Simulation summary

Compound, Symmetry, Theory, Result
Ir5CoAl6, Cmmm, PET-OMat-S (machine-learned potential), unit cell volume 321.5 Å³; number of atoms in the cell 24; volume per atom 13.39 Å³
Ga2AlN3, "I-4m2, tetragonal", PBEsol, unit cell volume 132.8 Å³; number of formula units Z 2